Calculated properties

* ordered Rb0.5Na0.5TaO3 (space group P4/mmm, tetragonal): r2SCAN shifted to the HSE06 gap energy at which direct absorption first reaches 1 per micrometre 4.28 eV, calculated E_onset − E_g 0.68 eV, energy at which direct absorption first reaches 10 per micrometre 4.45 eV, α at 589 nm (direct transitions only) 0.00 per μm, ideal solar conversion efficiency of a 0.5 micron thick PV cell without phonon-assisted absorption 0.0 %
* H8K3Re (space group I-42m, tetragonal): r2SCAN shifted to the HSE06 gap energy at which direct absorption first reaches 1 per micrometre 4.46 eV, calculated E_onset − E_g 0.86 eV, energy at which direct absorption first reaches 10 per micrometre 4.84 eV, α at 589 nm (direct transitions only) 0.00 per μm, ideal solar conversion efficiency of a 0.5 micron thick PV cell without phonon-assisted absorption 0.1 %
* C15H16N2O3 (space group P-1, triclinic): r2SCAN+rVV10 shifted to the HSE06 gap energy at which direct absorption first reaches 1 per micrometre 4.44 eV, calculated E_onset − E_g 0.28 eV, energy at which direct absorption first reaches 10 per micrometre 4.57 eV, α at 589 nm (direct transitions only) 0.00 per μm, ideal solar conversion efficiency of a 0.5 micron thick PV cell without phonon-assisted absorption 0.0 %
* O4Rb2TaTl (space group I-4, tetragonal): r2SCAN shifted to the HSE06 gap energy at which direct absorption first reaches 1 per micrometre 3.97 eV, calculated E_onset − E_g 0.21 eV, energy at which direct absorption first reaches 10 per micrometre 4.09 eV, α at 589 nm (direct transitions only) 0.00 per μm, ideal solar conversion efficiency of a 0.5 micron thick PV cell without phonon-assisted absorption 0.0 %
* CuOs2F12 (space group P-1): r2SCAN+rVV10 shifted to the HSE06 gap energy at which direct absorption first reaches 1 per micrometre 3.42 eV, calculated E_onset − E_g 0.00 eV, energy at which direct absorption first reaches 10 per micrometre 3.45 eV, α at 589 nm (direct transitions only) 0.00 per μm, ideal solar conversion efficiency of a 0.5 micron thick PV cell without phonon-assisted absorption 1.6 %
* AsI6Li2Rb (space group R-3, rhombohedral): r2SCAN+rVV10 shifted to the HSE06 gap energy at which direct absorption first reaches 1 per micrometre 3.40 eV, calculated E_onset − E_g 0.05 eV, energy at which direct absorption first reaches 10 per micrometre 3.41 eV, α at 589 nm (direct transitions only) 0.00 per μm, ideal solar conversion efficiency of a 0.5 micron thick PV cell without phonon-assisted absorption 1.7 %
* C11H13N5 (space group C2/c, monoclinic): r2SCAN+rVV10 shifted to the HSE06 gap energy at which direct absorption first reaches 1 per micrometre 3.63 eV, calculated E_onset − E_g 0.21 eV, energy at which direct absorption first reaches 10 per micrometre 3.82 eV, α at 589 nm (direct transitions only) 0.00 per μm, ideal solar conversion efficiency of a 0.5 micron thick PV cell without phonon-assisted absorption 0.9 %
* C14H21NO2S (space group P1, triclinic): r2SCAN+rVV10 shifted to the HSE06 gap energy at which direct absorption first reaches 1 per micrometre 5.03 eV, calculated E_onset − E_g 0.04 eV, energy at which direct absorption first reaches 10 per micrometre 5.16 eV, α at 589 nm (direct transitions only) 0.00 per μm, ideal solar conversion efficiency of a 0.5 micron thick PV cell without phonon-assisted absorption 0.0 %
* ordered RbI0.5Br0.5 (space group R-3m, rhombohedral): r2SCAN+rVV10 shifted to the HSE06 gap energy at which direct absorption first reaches 1 per micrometre 4.93 eV, calculated E_onset − E_g 0.05 eV, energy at which direct absorption first reaches 10 per micrometre 5.98 eV, α at 589 nm (direct transitions only) 0.00 per μm, ideal solar conversion efficiency of a 0.5 micron thick PV cell without phonon-assisted absorption 0.0 %
* C7ClF4N (space group Pca21, orthorhombic): r2SCAN+rVV10 shifted to the HSE06 gap energy at which direct absorption first reaches 1 per micrometre 4.47 eV, calculated E_onset − E_g 0.00 eV, energy at which direct absorption first reaches 10 per micrometre 4.54 eV, α at 589 nm (direct transitions only) 0.00 per μm, ideal solar conversion efficiency of a 0.5 micron thick PV cell without phonon-assisted absorption 0.0 %